Simulation summary

According to vdW-DF2, LaV2O6 (C2/m) has a cell volume (Z = 2) of 290.8 Å³ and a volume per atom of 16.15 Å³. According to r2SCAN, Si2ZrTiO8 (Imm2) has a conventional cell volume of 233.2 Å³ and a number of formula units Z of 2. At the r2SCAN level, Ca2ZrO4 (Pbca) shows a cell volume V (Z = 4) of 389.5 Å³ and a volume per atom of 13.91 Å³. According to r2SCAN, CsBiO3 (Pm-3m) has a volume of the unit cell (5 atoms) of 81.45 Å³. According to rigid-ion Morse (force field), ZrSn2GeO8 (Pm) has a cell volume of 138.1 Å³ and a number of formula units Z of 1. At the r²SCAN+rVV10 level, ScTi2Nb3In2 (P4/mmm) shows a unit cell volume (Z = 1) of 152.2 Å³. At the r2SCAN level, Bi2MgSnO6 (P21/c) shows a cell volume V (20 atoms) of 255.4 Å³. According to r²SCAN+D3(BJ), TiZr2TaSe8 (C2/m) has a volume of the unit cell of 568.1 Å³, a number of formula units Z of 2 and a volume per atom of 23.67 Å³. At the optPBE-vdW level, C6H9TlF3NO (P21/c) shows a cell volume V of 859.7 Å³, a number of atoms in the cell of 84 and a volume per atom of 10.23 Å³. At the r²SCAN+SOC level, Y6Ga2Al (P-62m) shows a cell volume V of 242.2 Å³ and a number of formula units Z of 1. At the PBEsol level, Cu2ZnSnSe3Te (Cm) shows a volume of the conventional unit cell (16 atoms) of 382.6 Å³ and a volume per atom of 23.91 Å³. According to r²SCAN+rVV10, GeAsSe (Pnna) has a volume of the unit cell of 616.8 Å³, a number of atoms in the cell of 24 and a volume per atom of 25.70 Å³.